Within r²SCAN+rVV10, Ir(001)/ReB2(10−10) is found to have a work of separation of 5.83 J/m², a work of adhesion (at most twice the metal's surface energy) of 5.83 J/m², a contact angle of 50 degrees and a spacing of 1.88 Å. Ba4Fe3O12Y (P-1) was studied in r²SCAN+U, where its magnetic moment equals 0.0 μB per atom. K2CaTa2O7 (I4/mmm) was studied in HSE, where its calculated band gap equals 3.6 eV. Zr5Sn3P (P63/mcm) was studied in r²SCAN, where its absorption of a small sphere in water (400 to 700 nm) equals 14 μm²/μm³ and its absorption of a small sphere in water (700 to 1350 nm) equals 5.0 μm²/μm³.